## L12 LaPd3 in Pm-3m, cubic
r2SCAN results
lattice vibrational entropy at 50 K: 24.4 J/(mol K)
lattice vibrational entropy at 100 K: 70.8 J/(mol K)
lattice vibrational entropy at 200 K: 132.4 J/(mol K)
lattice vibrational entropy at 298 K: 170.8 J/(mol K)
lattice vibrational entropy at 600 K: 240.0 J/(mol K)
lattice vibrational entropy at 1000 K: 290.8 J/(mol K)

## YSF in R-3m, rhombohedral
r2SCAN results
molar heat capacity at constant volume at 50 K: 13.8 J/(mol K)
molar heat capacity at constant volume at 100 K: 36.6 J/(mol K)
molar heat capacity at constant volume at 200 K: 59.4 J/(mol K)
molar heat capacity at constant volume at 298 K: 66.9 J/(mol K)
molar heat capacity at constant volume at 600 K: 72.6 J/(mol K)
molar heat capacity at constant volume at 1000 K: 74.1 J/(mol K)